## SnAu₃Pd₁₂ [P4/mmm]
r2SCAN results
states at the Fermi level per eV per atom of its element (Pd 4d): 1.06
states at the Fermi level per eV per atom of its element (Au 5d): 0.17
states at the Fermi level per eV per atom of its element (Sn 5s): 0.12
states at the Fermi level per eV per atom of its element (Sn 5p): 0.25

## Sn₂Ni₂Sr [P4/nmm]
r2SCAN results
states at the Fermi level per eV per atom of its element (Sr 4d): 0.45
states at the Fermi level per eV per atom of its element (Ni 3d): 0.59
states at the Fermi level per eV per atom of its element (Sn 5s): 0.037
states at the Fermi level per eV per atom of its element (Sn 5p): 0.46

## Sn₂Sr [P6₃mc]
r2SCAN results
states at the Fermi level per eV per atom of its element (Sr 4d): 0.035
states at the Fermi level per eV per atom of its element (Sn 5s): 0.022
states at the Fermi level per eV per atom of its element (Sn 5p): 0.051

## IrSc₂Si [Amm2]
r2SCAN results
states at the Fermi level per eV per atom of its element (Sc 3d): 0.59
states at the Fermi level per eV per atom of its element (Ir 5d): 0.37
states at the Fermi level per eV per atom of its element (Si 3p): 0.43